Task: estimate the PBEsol+D3(BJ) result for K4Si2AsP3 (Cm).
Answer: unit cell volume 512.6 Å³, number of formula units Z 2 and volume per atom 25.63 Å³